Calculated properties

crystalline Nb₃Cd/amorphous ZrO₂ gate stack, with 4.5 interfacial O atoms per nm² by r²SCAN with HSE06 band edges (remark: a learned potential made the glass; doubtful) -> p-SBH 4.105 eV
Si (100)–epitaxial BaSrO (Ba content 75%) interface, with 4 added O atoms by r²SCAN with HSE06 band edges (remark: this method failed its lab check) -> valence band offset ΔEv (positive if lower in Ba₀.₇₅Sr₀.₂₅O) 0.80 eV, internal photoemission barrier 2.62 eV
crystalline HfV/amorphous ZrO₂ gate stack, with 2 interfacial O atoms per nm² by r²SCAN with HSE06 band edges (remark: a learned potential made the glass; doubtful) -> p-SBH 4.216 eV
crystalline TaZrN₂/amorphous ZrO₂ gate stack, with 2 interfacial O atoms per nm² by r²SCAN with HSE06 band edges (remark: a learned potential made the glass; doubtful) -> p-SBH 4.083 eV